Calculated properties

compound & space group & functional & result \\
\hline
HfZnAl & P63/mmc & r²SCAN & unscreened Drude plasma energy 4.45 eV; smallest principal value of unscreened ħω_p 3.26 eV; energy of the lowest-lying plasmon 16.40 eV; solar absorptance α$_s$ (opaque) 48 %; T$_{lum}$ (film thickness 10 nm) 26 %; hyperbolic bandwidth 0.00 eV \\
Sr$_2$PdSn$_2$ & C2/m, monoclinic & r²SCAN & unscreened Drude plasma energy 2.99 eV; smallest principal value of unscreened ħω_p 2.23 eV; energy of the lowest-lying plasmon 11.48 eV; solar absorptance α$_s$ (opaque) 52 %; T$_{lum}$ (film thickness 10 nm) 30 %; hyperbolic bandwidth 0.00 eV \\
HfPd5 & C2/m & r²SCAN & unscreened Drude plasma energy 4.33 eV; smallest principal value of unscreened ħω_p 3.63 eV; energy of the lowest-lying plasmon 9.00 eV; solar absorptance α$_s$ (opaque) 41 %; T$_{lum}$ (film thickness 10 nm) 19 %; hyperbolic bandwidth 0.00 eV \\
Gd3RhAl3Ge2 & P-62m & r²SCAN & unscreened Drude plasma energy 2.46 eV; energy of the lowest-lying plasmon 15.12 eV; solar absorptance α$_s$ (opaque) 51 %; T$_{lum}$ (film thickness 10 nm) 23 %; hyperbolic bandwidth 0.00 eV; average interband dielectric loss factor ε″ over the 800–2500 nm band 16 \\
NbPdAuZn & P4mm, tetragonal & r²SCAN & unscreened Drude plasma energy 5.71 eV; smallest principal value of unscreened ħω_p 4.27 eV; energy of the lowest-lying plasmon 11.82 eV; plasmonic quality factor −ε$_1$/ε$_2$ at 633 nm 0.57; solar absorptance α$_s$ (opaque) 34 %; T$_{lum}$ (film thickness 10 nm) 30 % \\
Ag2SnAsTe4 & P2/m & r2SCAN+rVV10 & unscreened Drude plasma energy 3.71 eV; smallest principal value of unscreened ħω_p 3.46 eV; energy of the lowest-lying plasmon 15.78 eV; plasmonic quality factor −ε$_1$/ε$_2$ at 633 nm 0.06; solar absorptance α$_s$ (opaque) 38 %; T$_{lum}$ (film thickness 10 nm) 12 % \\
LiY$_6$In$_5$ & Cmmm, orthorhombic & r²SCAN & unscreened Drude plasma energy 2.17 eV; smallest principal value of unscreened ħω_p 1.99 eV; energy of the lowest-lying plasmon 12.31 eV; plasmonic quality factor −ε$_1$/ε$_2$ at 633 nm 0.00; solar absorptance α$_s$ (opaque) 44 %; T$_{lum}$ (film thickness 10 nm) 21 % \\
Y2FeB6 & Pbam & r²SCAN & unscreened Drude plasma energy 1.57 eV; smallest principal value of unscreened ħω_p 1.41 eV; energy of the lowest-lying plasmon 19.29 eV; solar absorptance α$_s$ (opaque) 53 %; T$_{lum}$ (film thickness 10 nm) 26 %; hyperbolic bandwidth 0.00 eV \\
Ti$_3$TaC$_2$As$_2$ & P3m1, trigonal & r²SCAN & unscreened Drude plasma energy 3.20 eV; smallest principal value of unscreened ħω_p 3.01 eV; energy of the lowest-lying plasmon 21.08 eV; solar absorptance α$_s$ (opaque) 47 %; T$_{lum}$ (film thickness 10 nm) 27 %; hyperbolic bandwidth 0.00 eV \\
Ca$_6$Zn$_2$N & Fm$\bar{3}$m, cubic & r²SCAN & unscreened Drude plasma energy 3.51 eV; energy of the lowest-lying plasmon 4.00 eV; transparency window width above the plasmon energy 0.00 eV; plasmonic quality factor −ε$_1$/ε$_2$ at 633 nm 0.27; solar absorptance α$_s$ (opaque) 48 %; T$_{lum}$ (film thickness 10 nm) 49 % \\
Sc$_2$MnRh$_5$B$_2$ & P4/mbm, tetragonal & r²SCAN & unscreened Drude plasma energy 3.19 eV; smallest principal value of unscreened ħω_p 2.17 eV; energy of the lowest-lying plasmon 13.43 eV; solar absorptance α$_s$ (opaque) 46 %; T$_{lum}$ (film thickness 10 nm) 25 %; hyperbolic bandwidth 0.00 eV \\
ScTiCoIr & F$\bar{4}$3m, cubic & r²SCAN & unscreened Drude plasma energy 3.32 eV; energy of the lowest-lying plasmon 14.50 eV; solar absorptance α$_s$ (opaque) 48 %; T$_{lum}$ (film thickness 10 nm) 17 %; average interband dielectric loss factor ε″ over the 800–2500 nm band 24 \\
Sc$_4$Ni$_3$Rh & Pmmm, orthorhombic & r²SCAN & unscreened Drude plasma energy 5.74 eV; smallest principal value of unscreened ħω_p 5.18 eV; energy of the lowest-lying plasmon 12.98 eV; plasmonic quality factor −ε$_1$/ε$_2$ at 633 nm 0.31; solar absorptance α$_s$ (opaque) 41 %; T$_{lum}$ (film thickness 10 nm) 50 % \\
CaC$_6$ & P6$_3$/mmc, hexagonal & r²SCAN & unscreened Drude plasma energy 5.99 eV; smallest principal value of unscreened ħω_p 3.40 eV; energy of the lowest-lying plasmon 3.94 eV; transparency window width above the plasmon energy 0.00 eV; plasmonic quality factor −ε$_1$/ε$_2$ at 633 nm 2.8; solar absorptance α$_s$ (opaque) 29 % \\
Ti4Ta2Mo & P-1 & r²SCAN & unscreened Drude plasma energy 3.69 eV; smallest principal value of unscreened ħω_p 3.40 eV; energy of the lowest-lying plasmon 19.38 eV; plasmonic quality factor −ε$_1$/ε$_2$ at 633 nm 0.16; solar absorptance α$_s$ (opaque) 37 %; T$_{lum}$ (film thickness 10 nm) 24 % \\
Pd$_6$Au$_5$Zn & Cmmm, orthorhombic & r²SCAN & unscreened Drude plasma energy 5.56 eV; plasmonic quality factor −ε$_1$/ε$_2$ at 633 nm 0.53; solar absorptance α$_s$ (opaque) 36 %; T$_{lum}$ (film thickness 10 nm) 28 %; hyperbolic bandwidth 0.00 eV; average interband dielectric loss factor ε″ over the 800–2500 nm band 27 \\